Calculated properties

Compound & Symmetry & Functional & Result \\
\hline
ZrTi$_{2}$Nb & Pmma & r2SCAN & Ti–Nb nearest-neighbor distance 2.77 angstrom; Zr–Ti nearest-neighbor distance 2.96 angstrom \\
V$_{2}$Ni$_{6}$Pt & C2/m & r2SCAN & V–Ni nearest-neighbor distance 2.43 angstrom; Ni–Ni nearest-neighbor distance 2.47 angstrom; Ni–Pt nearest-neighbor distance 2.54 angstrom \\
SrCaBiSbO6 & P222 & r2SCAN & Sb–O nearest-neighbor distance 1.99 angstrom; Bi–O nearest-neighbor distance 2.26 angstrom; Ca–O nearest-neighbor distance 2.29 angstrom; Sr–O nearest-neighbor distance 2.50 angstrom \\
CaCuRhO4 & Imma & r2SCAN & Cu–O nearest-neighbor distance 1.94 angstrom; Rh–O nearest-neighbor distance 1.99 angstrom; Ca–O nearest-neighbor distance 2.18 angstrom \\
AlPS$_{4}$ & P2$_{1}$/c & r2SCAN+rVV10 & P–S nearest-neighbor distance 2.05 angstrom; Al–S nearest-neighbor distance 2.26 angstrom \\
Rh2FeAl & P4/mmm & r2SCAN & Rh–Al nearest-neighbor distance 2.58 angstrom; Rh–Fe nearest-neighbor distance 2.58 angstrom \\
Sr$_{3}$GeTe$_{4}$ & Pmn2$_{1}$ & r2SCAN+rVV10 & Ge–Te nearest-neighbor distance 2.78 angstrom; Sr–Te nearest-neighbor distance 3.28 angstrom \\
AcPuN$_{2}$Br & P2$_{1}$/m & r2SCAN & Pu–N nearest-neighbor distance 2.14 angstrom; Ac–N nearest-neighbor distance 2.47 angstrom; Pu–Br nearest-neighbor distance 3.18 angstrom \\
Mg5Pt10Si16 & F-43m & r2SCAN & Si–Si nearest-neighbor distance 2.37 angstrom; Pt–Si nearest-neighbor distance 2.38 angstrom; Mg–Pt nearest-neighbor distance 2.76 angstrom \\
CaMn2Ge2 & I4/mmm & r2SCAN & Ge–Ge nearest-neighbor distance 2.53 angstrom; Mn–Ge nearest-neighbor distance 2.53 angstrom; Ca–Ge nearest-neighbor distance 3.22 angstrom \\
CuZnSn$_{2}$As$_{4}$ & I$\bar{4}$ & r2SCAN+rVV10 & Cu–As nearest-neighbor distance 2.35 angstrom; Zn–As nearest-neighbor distance 2.45 angstrom; Sn–As nearest-neighbor distance 2.62 angstrom \\
Hf$_{2}$TiIr$_{3}$ & Immm & r2SCAN & Ti–Ir nearest-neighbor distance 2.59 angstrom; Hf–Ir nearest-neighbor distance 2.74 angstrom \\
LaRh2Sn4 & Pnma & r2SCAN & Rh–Sn nearest-neighbor distance 2.70 angstrom; La–Sn nearest-neighbor distance 3.21 angstrom \\
LaCu10Ag & Pmmm & r2SCAN & Cu–Cu nearest-neighbor distance 2.42 angstrom; Cu–Ag nearest-neighbor distance 2.65 angstrom; La–Cu nearest-neighbor distance 2.97 angstrom \\
C$_{5}$H$_{10}$Ag$_{2}$N$_{4}$S$_{2}$ & P2/c & r2SCAN+rVV10 & N–H nearest-neighbor distance 1.02 angstrom; C–H nearest-neighbor distance 1.09 angstrom; C–N nearest-neighbor distance 1.17 angstrom; C–S nearest-neighbor distance 1.64 angstrom; Ag–N nearest-neighbor distance 2.16 angstrom \\
RhClF$_{8}$ & P$\bar{1}$ & r2SCAN+rVV10 & Cl–F nearest-neighbor distance 1.60 angstrom; Rh–F nearest-neighbor distance 1.83 angstrom \\